Computed values

1. Ga2Pd (Fm-3m, cubic): r2SCAN mean Bader charge (Pd) -0.96 e, mean Bader charge (Ga) 0.48 e
2. PaZr2 (Cmcm, orthorhombic), (110) surface: r²SCAN+rVV10 surface energy 2.05 J/m2
3. GeO3Zn ilmenite, -1.5% biaxial strain in the (11-20) plane: HSE06 calculated band gap 4.54 eV
4. D022 NbAl3 (I4/mmm), (001) surface: r²SCAN+rVV10 surface energy 2.46 J/m2
5. BiF6Ni (R-3, rhombohedral), substitutional Zn impurity at the Ni site, 1 in 4: HSEsol (remark: doubtful) net spin moment of the cell 2 μB
6. Ba7Fe6S14 (C2/c, monoclinic): r²SCAN+rVV10 energy of formation -1.61 eV/atom
7. Ac4O7Rh (C2/m, monoclinic): r2SCAN net moment 0.08 μB/atom
8. AsAuO6Te (P-31c, trigonal): r²SCAN + spin-orbit coupling (remark: The undoped crystal's own electrons and holes change the coefficient by 10 μV/K or more up to 10²¹ per cm³ at 300 K, up to 10²¹ at 600 K and up to 10²¹ at 900 K, and the second set's often at heavier doping and lower temperature too. Those values, of which some even have their sign reversed, hang on the overlap, and on giving electrons and holes the same relaxation time. r2SCAN can close a real gap) undoped Seebeck coefficient (a, 300 K) 5 μV/K, undoped Seebeck coefficient (a, 600 K) -5 μV/K, undoped Seebeck coefficient (a, 900 K) -17 μV/K, undoped Seebeck coefficient (c, 300 K) 45 μV/K, undoped Seebeck coefficient (c, 600 K) 38 μV/K, undoped Seebeck coefficient (c, 900 K) 21 μV/K
9. Ag2AlZn (P2/m, monoclinic): r2SCAN states at the Fermi level 0.26 per eV per atom
10. Pt9Sc2Ta (P4/mmm, tetragonal): r2SCAN field gradient Vzz (Sc) 0.29 ×10²¹ V/m², field gradient's asymmetry (Sc) 0.00, quadrupole coupling size (Sc) 1.57 MHz, highest NQR line (Sc) 0.336 MHz, field gradient Vzz (Ta) -3.20 ×10²¹ V/m², field gradient's asymmetry (Ta) 0.00
11. C4Cl3CoO4Ge (R3): HSE06+D3 mean electron mass 2.75 m_e
12. Nb11Ta (Immm, orthorhombic), (011) surface, Nb termination above Nb, Nb, Nb, Nb, Nb and Ta: r2SCAN work function 3.77 eV